Calculated properties

Formula  Symmetry  Method  Remark  Result
monoclinic MgSnAsP  #9  r²SCAN + spin-orbit coupling  -  intrinsic electrical conductivity in the most conductive direction divided by the relaxation time at 900 K 0.0011 ×10¹⁸ per Ω m s; σ/τ (no doping, second principal direction, T = 900 K) 0.00096 ×10¹⁸ per Ω m s; undoped electrical conductivity over relaxation time along the third principal axis at 900 K 0.00086 ×10¹⁸ per Ω m s
tetragonal magnesium gallium tin arsenide (MgGa2SnAs4)  #121  r²SCAN + spin-orbit coupling  The undoped crystal's own electrons and holes change the coefficient by 10 μV/K or more up to 10¹⁸ per cm³ at 900 K, and the second set's often at heavier doping and lower temperature too. Those values hang on the gap, and on giving electrons and holes the same relaxation time. r2SCAN usually makes a gap too narrow. HSE06 gives these bands a gap of 1.10 eV  σ/τ at zero doping and T = 600 K 0.0022 ×10¹⁸ per Ω m s; σ/τ at zero doping and T = 900 K 0.047 ×10¹⁸ per Ω m s
orthorhombic AgPtAsS2  #36  r²SCAN + spin-orbit coupling  The undoped crystal's own electrons and holes change the coefficient by 10 μV/K or more up to 10¹⁸ per cm³ at 300 K, up to 10¹⁹ at 600 K and up to 10²⁰ at 900 K, and the second set's often at heavier doping and lower temperature too. Those values, of which some even have their sign reversed, hang on the gap, and on giving electrons and holes the same relaxation time. r2SCAN usually makes a gap too narrow. HSE06 gives these bands a gap of 0.69 eV  ratio of a-axis electrical conductivity to relaxation time at room temperature without doping 0.040 ×10¹⁸ per Ω m s; ratio of a-axis electrical conductivity to relaxation time at 600 K without doping 0.90 ×10¹⁸ per Ω m s; ratio of a-axis electrical conductivity to relaxation time at 900 K without doping 3.4 ×10¹⁸ per Ω m s; undoped electrical conductivity over relaxation time along the b axis at room temperature 0.021 ×10¹⁸ per Ω m s; undoped electrical conductivity over relaxation time along the b axis at 600 K 0.46 ×10¹⁸ per Ω m s; undoped electrical conductivity over relaxation time along the b axis at 900 K 1.8 ×10¹⁸ per Ω m s
hexagonal lanthanum magnesium arsenide (LaMg3As3)  #194  r²SCAN + spin-orbit coupling  The undoped crystal's own electrons and holes change the coefficient by 10 μV/K or more up to 10¹⁸ per cm³ at 900 K, and the second set's often at heavier doping and lower temperature too. Those values hang on the gap, and on giving electrons and holes the same relaxation time. r2SCAN usually makes a gap too narrow. HSE06 gives these bands a gap of 1.20 eV  ratio of a-axis electrical conductivity to relaxation time at 600 K without doping 0.00066 ×10¹⁸ per Ω m s; ratio of a-axis electrical conductivity to relaxation time at 900 K without doping 0.033 ×10¹⁸ per Ω m s